First-principles data

La₃Zn₃Ga₈ (C2/m); r²SCAN; average Bader volume per La atom: 22.5 Å^3; average Bader volume per Zn atom: 17.7 Å^3; average Bader volume per Ga atom: 20.2 Å^3
La₃CBi (Pnma); r²SCAN+rVV10; average Bader volume per La atom: 26.0 Å^3; average Bader volume per C atom: 19.9 Å^3; average Bader volume per Bi atom: 43.1 Å^3
YMg₆Al (Amm2); r²SCAN; average Bader volume per Y atom: 21.5 Å^3; average Bader volume per Mg atom: 16.0 Å^3; average Bader volume per Al atom: 50.3 Å^3
Cr3CAs (Cmcm); r²SCAN; average Bader volume per Cr atom: 10.5 Å^3; average Bader volume per C atom: 11.1 Å^3; average Bader volume per As atom: 20.4 Å^3